Calculated properties

In3ZnZr2 (Cmmm), (131) surface | r2SCAN (remark: on (131), next to Zr) | NH3 dissociation barrier relative to the adsorbed molecule at the r2SCAN level: 1.01 eV | TS energy for NH3 bond scission calculated with the r2SCAN meta-GGA: -0.108 eV